DFT results

When Ce4Co2Sn5 (space group C2/m) is calculated with r2SCAN, the unit-cell volume is 563.2 Å³, the number of formula units Z is 2 and the volume per atom is 25.60 Å³.
We ran PBE on La2CdPb (space group Amm2) and found that its volume of the conventional unit cell (8 atoms) is 267.0 Å³.
We ran PBE on SnO2 (space group P6222) and found that its conventional cell volume is 205.5 Å³ and its number of atoms in the cell is 9.
When KYSi2O6 (space group I-42m) is calculated with MACE-MPA-0+D3(BJ) (machine-learned potential), the volume of the conventional unit cell is 187.9 Å³ and the number of formula units Z is 2.
We ran r2SCAN on intermetallic Ba$_3$CdIn$_2$ (space group P-3m1, trigonal) and found that its volume of the conventional unit cell is 231.1 Å³ and its number of atoms in the cell is 6.
We ran rev-vdW-DF2 on In2AlGaTe4 (space group P3m1) and found that its unit cell volume is 268.5 Å³ and its number of formula units Z is 1.
We ran PET-MAD-S 1.6+D3(BJ) (machine-learned potential) on In2TeSe (space group P3m1) and found that its unit cell volume (8 atoms) is 257.5 Å³.
We ran r2SCAN on Cs$_4$CoO$_2$Te (space group Imm2, orthorhombic) and found that its cell volume (16 atoms) is 664.0 Å³.
We ran r2SCAN on the zirconium molybdenum carbide Zr$_2$Mo$_2$C$_3$ (space group C2/m, monoclinic) and found that its volume of the conventional unit cell is 184.1 Å³, its number of formula units Z is 2 and its volume per atom is 13.15 Å³.
We ran r2SCAN on intermetallic Ti$_4$ZnGa$_5$ (space group P4/m, tetragonal) and found that its volume of the unit cell (10 atoms) is 154.3 Å³ and its volume per atom is 15.43 Å³.
We ran LDA on the aluminum gallium boride Al$_2$GaB$_6$ (space group R-3m, rhombohedral) and found that its volume of the conventional unit cell (hexagonal axes) is 231.5 Å³ and its number of atoms in the cell is 27.
We ran HSE06 on Sc6Zr3SO2 (space group C2/m) and found that its volume of the unit cell (Z = 2) is 456.6 Å³.
When the lead zinc telluride Pb$_3$ZnTe$_4$ (space group P-43m, cubic) is calculated with GFN1-xTB (tight binding), the volume of the conventional unit cell is 321.0 Å³ and the number of atoms in the cell is 8.
We ran PET-OMat-S (machine-learned potential) on intermetallic NbWAlCu (space group Pmm2, orthorhombic) and found that its conventional cell volume is 61.89 Å³ and its number of formula units Z is 1.
When Sn$_2$TeSe$_3$ (space group C2/m, monoclinic) is calculated with r²SCAN+rVV10, the cell volume V is 671.8 Å³, the number of formula units Z is 4 and the volume per atom is 27.99 Å³.
When HfAs (space group Fm-3m) is calculated with PBEsol, the unit cell volume (Z = 4) is 154.4 Å³ and the volume per atom is 19.31 Å³.
We ran r²SCAN+rVV10 on the mercury gallium chloride Hg$_2$GaCl (space group P2$_1$/m, monoclinic) and found that its unit cell volume is 201.1 Å³ and its number of atoms in the cell is 8.
We ran r2SCAN on CdMoTeO$_6$ (cadmium telluromolybdate) (space group P-42$_1$m, tetragonal) and found that its cell volume V is 254.9 Å³, its number of formula units Z is 2 and its volume per atom is 14.16 Å³.
When HgZn$_3$S$_3$Se (space group P3m1, trigonal) is calculated with PET-OMAD-S (machine-learned potential), the conventional cell volume is 170.7 Å³ and the number of atoms in the cell is 8.
When MoVN2 (space group P4/mmm) is calculated with PBEsol, the cell volume V is 37.02 Å³ and the number of atoms in the cell is 4.
We ran r²SCAN+rVV10 on chalcopyrite MgSnP$_2$ and found that its cell volume V is 396.2 Å³ and its number of atoms in the cell is 16.
When Hf2ZrGeS8 (space group R3m, rhombohedral) is calculated with MACE-MPA-0 (machine-learned potential), the unit-cell volume (hexagonal axes, 36 atoms) is 695.9 Å³ and the volume per atom is 19.33 Å³.
When NaBiS$_2$ (sodium bismuth sulfide) (space group P4/mmm, tetragonal) is calculated with vdW-DF-cx, the volume of the conventional unit cell (Z = 1) is 93.03 Å³.
We ran PBEsol on Cs4ZnHgCl8 (space group Pm) and found that its unit-cell volume (14 atoms) is 479.4 Å³.
We ran LDA on Si$_2$Te$_3$S (space group C2, monoclinic) and found that its conventional cell volume is 339.2 Å³, its number of formula units Z is 2 and its volume per atom is 28.27 Å³.
When RuCo2NiSi8 (space group R3m) is calculated with GFN1-xTB (tight binding), the volume of the conventional unit cell (hexagonal axes, Z = 3) is 526.9 Å³ and the volume per atom is 14.64 Å³.
When LiAlSiO$_4$ (space group I-4, tetragonal) is calculated with HSE06, the unit-cell volume is 161.1 Å³ and the number of formula units Z is 2.
When K$_2$MnF$_4$ (potassium tetrafluoromanganate(II)) (space group I4/mmm, tetragonal) is calculated with r2SCAN, the conventional cell volume (14 atoms) is 228.8 Å³ and the volume per atom is 16.35 Å³.
When intermetallic Zn$_2$Bi (space group P6/mmm, hexagonal) is calculated with r2SCAN, the volume of the conventional unit cell is 63.86 Å³, the number of formula units Z is 1 and the volume per atom is 21.29 Å³.
When Ta7Rh3B8 (space group P6/mmm) is calculated with PBE, the unit cell volume is 207.0 Å³ and the number of formula units Z is 1.
When intermetallic Hf$_2$Pd$_3$Au$_3$ (space group Pmm2, orthorhombic) is calculated with PBE, the volume of the unit cell is 138.3 Å³, the number of atoms in the cell is 8 and the volume per atom is 17.29 Å³.
When the calcium lead ruthenium oxide CaPbRu$_2$O$_6$ (space group I-42m, tetragonal) is calculated with SevenNet-l3i5 (machine-learned potential), the unit cell volume (Z = 2) is 246.0 Å³.